Within HSE06, the francium potassium iodide FrKI2 (No. 166) is found to have a calculated smallest valence-to-conduction band separation at the same k-point of 4.65 eV, a calculated E_g^SOC of 4.29 eV and a calculated E_g^dir (with SOC) of 4.29 eV.

Within HSE06, BC2N (No. 160) (temperature: 300, grain: 20) is found to have a c-axis lattice thermal conductivity at room temperature from the Boltzmann transport equation with HSE06 of 1037.01 W m-1 K-1.

Within r²SCAN, Mn4CoPt15 intermetallic (No. 123) is found to have a free-carrier plasma frequency of 5.45 eV, a √⟨v_F²⟩ of 4.82 ×10⁵ m/s, a resistivity–mean free path product (ρλ) of 8.98 ×10⁻¹⁶ Ω m², a plasma frequency along the direction where it is lowest of 5.11 eV, a maximum plasma frequency of 5.62 eV and a best-axis ρλ of 8.46 ×10⁻¹⁶ Ω m².

CaAg3Al5 intermetallic (No. 63) was studied in r²SCAN, where its ε″ (interband, 3 eV) equals 15 and its ε″ (interband, 5 eV) equals 3.6.

Within r2SCAN+rVV10, Cu2HgSe3 (Cc) is found to have a net magnetic moment μ of 0.00 μB/atom.

YbCu3Fe4O12 (Im-3) was studied in r2SCAN+U, where its free-carrier plasma frequency equals 0.30 eV, its √⟨v_F²⟩ equals 0.52 ×10⁵ m/s, its resistivity–mean free path product (ρλ) equals 343 ×10⁻¹⁶ Ω m² and its charge-current spin polarization P_j equals -30 %.

Within r²SCAN, the aluminum antimonide AlSb (No. 194) is found to have a D(E) averaged from about 0.4 eV below to about 0.4 eV above E_F of 0.319 states/eV per atom.

the barium manganese zirconium telluride Ba2MnZrTe5 (No. 36) was studied in r2SCAN+rVV10, where its EFG V_zz (Mn) equals 3.29 ×10²¹ V/m², its η of the EFG at Mn equals 0.52, its absolute value of the nuclear quadrupole coupling constant of manganese equals 26.3 MHz, its highest NQR transition frequency for Mn equals 7.52 MHz, its EFG V_zz (Zr) equals -6.79 ×10²¹ V/m² and its η of the EFG at Zr equals 0.13.

the magnesium aluminum gallium selenide MgAlGaSe4 (No. 16) (3 + 3 superlattice) was studied in HSE06, where its average nearest-neighbor distance around Ga (CN = 4) equals 2.432 Å.

Within HSE06 + spin-orbit coupling, the hafnium nickel gallium antimonide Hf2Ni2GaSb (No. 122) is found to have a σ_a/τ (undoped, 300 K) of 0.00012 ×10¹⁸ per Ω m s, a σ_a/τ (undoped, 600 K) of 0.061 ×10¹⁸ per Ω m s, a σ_a/τ (undoped, 900 K) of 0.66 ×10¹⁸ per Ω m s, an intrinsic σ/τ along c at room temperature of 6.8e-05 ×10¹⁸ per Ω m s, an intrinsic σ/τ along c at 600 K of 0.047 ×10¹⁸ per Ω m s and an intrinsic σ/τ along c at 900 K of 0.54 ×10¹⁸ per Ω m s.

Within r²SCAN, the (11-20) surface plane of PtBe4Al intermetallic (No. 186) is found to have an electron work function of 4.29 eV.

Within r²SCAN, Mg3Hg4Se2Te5 (R3m) (-1.6% uniaxial strain along [0001]) is found to have a calculated minimum direct band gap of 0.210 eV.

the barium silver fluoride Ba4AgF10 (No. 166) was studied in r²SCAN, where its mean atomic volume equals 18.5 Å3/atom.

tetragonal MoSrO4 was studied in r²SCAN, where its static dielectric constant equals 9.2. As measured, it has a static permittivity of 9.49 (ceramic, microwave frequency).

GaAl5P6 (P31m) (+1% uniaxial strain along [11-20], other dimensions held) was studied in HSE06@PBE, where its calculated minimum direct band gap equals 2.908 eV.

Within r²SCAN, EuNd3O4Cl4 (No. 25) is found to have a hole mass along the a-axis of 4.5 m0, a b-axis hole mass m_h,b of 10 m0 and a hole effective mass along the c axis of 18 m0.